Computed values

We ran DFT-r2SCAN on Sr2YOsO6 (space group P4/mnc) and found that its largest altermagnetic splitting is 0.03 eV and its lead of the best altermagnetic order over the best other is 11.0 meV per magnetic atom.